AlHf₄N₃ (P6₃/mmc, hexagonal)
functional: DFT-r2SCAN
n(Al 3p) per atom summed over filled states: 2.2
normalized first moment of the occupied Al 3p projected density of states about EF: -2.98 eV
n(Hf 5d) per atom summed over filled states: 2.6
normalized first moment of the occupied Hf 5d projected density of states about EF: -3.94 eV
n(N 2p) per atom summed over filled states: 4.1
normalized first moment of the occupied N 2p projected density of states about EF: -6.10 eV